HgZnS2 in Pmn21, orthorhombic by r2SCAN meta-GGA => index of refraction for a-polarized light 2.623, n (E ∥ b) 2.664, index of refraction for c-polarized light 2.586
BaGeB2Se6 in P1, triclinic by r2SCAN meta-GGA => refractive index n for polarisation along θ = 68° from z, φ = 163° from x 2.535, refractive index n for polarisation along θ = 79° from z, φ = −103° from x 2.574, refractive index n for polarisation along θ = 25° from z, φ = 12° from x 2.715
MgZnS2 in Cm, monoclinic by r2SCAN meta-GGA => refractive index n for polarisation along θ = 9° from z, φ = 180° from x 2.105, n (E ∥ b) 2.133, refractive index n for polarisation along θ = 81° from z, φ = 0° from x 2.145
BaCa(BO3)F (barium calcium borate fluoride) in Cm, monoclinic by r2SCAN meta-GGA => refractive index n for polarisation along θ = 8° from z, φ = 0° from x 1.645, refractive index n for polarisation along θ = 82° from z, φ = 180° from x 1.686, n (E ∥ b) 1.694
BiTiNbO6 in P1, triclinic by r2SCAN meta-GGA => refractive index n for polarisation along θ = 67° from z, φ = −51° from x 2.284, refractive index n for polarisation along θ = 26° from z, φ = 97° from x 2.341, refractive index n for polarisation along θ = 78° from z, φ = −146° from x 2.398
Ba3Pb2(BO3)3Cl in C2221, orthorhombic by r2SCAN meta-GGA => index of refraction for a-polarized light 1.897, n (E ∥ b) 1.891, index of refraction for c-polarized light 1.876
SrCaZnSbAs in Cmc21, orthorhombic by r2SCAN meta-GGA => index of refraction for a-polarized light 3.179, n (E ∥ b) 3.096, index of refraction for c-polarized light 3.069